Calculated properties

| Crystal | Symmetry | Case | Theory | Result |
|---|---|---|---|---|
| FeCo4Al | C2/m | - | r2SCAN+rVV10 | mass per unit volume 7.81 g/cm^3; energy above the lowest-energy combination of other phases 59 meV/atom; crystal binding energy relative to isolated atoms 4.96 eV/atom; DOS at the Fermi level 0.73 per eV per atom |
| columbite-type magnesium metavanadate | - | (110) facet, top layer O, then O and V, from the bulk band edges | DFT-HSE06 | surface ionization potential 9.37 eV |
| La4PtAgAu2 | R-3m | - | DFT-r2SCAN | enthalpy of formation -0.79 eV/atom |
| Rh2NbSi | P4/mmm | - | DFT-r2SCAN | imaginary dielectric function ε2 (interband only) at 3 eV 21; imaginary dielectric function ε2 (interband only) at 5 eV 12 |